DFT results

We ran r2SCAN+U and HSE06 on monoclinic Ca2CrTaO6 [C2/m] and found that its maximum polar-mode LO frequency ω_LO is 807 cm^-1.

When monoclinic Ba2Fe2Ti4O13 [C2/m] is calculated with r2SCAN+U and HSE06, the maximum polar-mode LO frequency ω_LO is 886 cm^-1.

We ran r2SCAN on triclinic PbCuAsO4 [P-1] and found that its maximum polar-mode LO frequency ω_LO is 867 cm^-1.

We ran r2SCAN+U on trigonal ScInW2O8 [P-3m1] and found that its maximum polar-mode LO frequency ω_LO is 1000 cm^-1.

When triclinic Li4As2O7 [P-1] is calculated with r2SCAN, the maximum polar-mode LO frequency ω_LO is 956 cm^-1.

We ran r2SCAN on half-Heusler LuNiBi [F-43m] and found that its maximum polar-mode LO frequency ω_LO is 187 cm^-1.

When double perovskite Cs2NaInF6 is calculated with r2SCAN, the maximum polar-mode LO frequency ω_LO is 465 cm^-1.

When α-CaZn2(PO4)2 is calculated with r2SCAN, the maximum polar-mode LO frequency ω_LO is 1196 cm^-1.

When orthorhombic LiVO(PO4) is calculated with r2SCAN+U and HSE06, the maximum polar-mode LO frequency ω_LO is 1213 cm^-1.

We ran r2SCAN on rhombohedral SrBi2SnO6 [R3] and found that its maximum polar-mode LO frequency ω_LO is 594 cm^-1.

We ran r2SCAN on hexagonal BaAl(BO3)F2 [P63/m] and found that its maximum polar-mode LO frequency ω_LO is 1383 cm^-1.

When monoclinic AgNb2O6 [P21/c] is calculated with r2SCAN and HSE06, the maximum polar-mode LO frequency ω_LO is 903 cm^-1.

When rhombohedral PdPt3S8 [R-3m] is calculated with r2SCAN and r2SCAN+rVV10, the maximum polar-mode LO frequency ω_LO is 333 cm^-1.

When orthorhombic PbUO4 [Pbcm] is calculated with r2SCAN, the maximum polar-mode LO frequency ω_LO is 793 cm^-1.

We ran r2SCAN on catamarcaite (Cu6GeWS8) and found that its maximum polar-mode LO frequency ω_LO is 441 cm^-1.

When hexagonal Y4MnOS6 [P63mc] is calculated with r2SCAN and HSE06, the maximum polar-mode LO frequency ω_LO is 470 cm^-1.

When orthorhombic Zr3N4 [Pnma] is calculated with r2SCAN, the maximum polar-mode LO frequency ω_LO is 760 cm^-1.

We ran r2SCAN on tetragonal Sr3Al2O6 [I4/mmm] and found that its maximum polar-mode LO frequency ω_LO is 767 cm^-1.

We ran r2SCAN+rVV10 and HSE06 on monoclinic RbCuCl3 [C2/c] and found that its maximum polar-mode LO frequency ω_LO is 307 cm^-1.

We ran r2SCAN on cristobalite-type GeO2 [P41212] and found that its maximum polar-mode LO frequency ω_LO is 963 cm^-1.

When orthorhombic Sr2InTiS5 [Cmc21] is calculated with r2SCAN and HSE06, the maximum polar-mode LO frequency ω_LO is 389 cm^-1.

We ran r2SCAN on monoclinic CdGeAsP [Cc] and found that its maximum polar-mode LO frequency ω_LO is 378 cm^-1.

When kuksite (Pb3Zn3(TeO6)(PO4)2) is calculated with r2SCAN, the maximum polar-mode LO frequency ω_LO is 1101 cm^-1.

We ran r2SCAN on orthorhombic CaTi2SnO6 [Amm2] and found that its maximum polar-mode LO frequency ω_LO is 891 cm^-1.